r2SCAN meta-GGA gives wolframite NiWO₄ an average distance from the Ni site to its 6 nearest neighbors of 2.047 angstrom.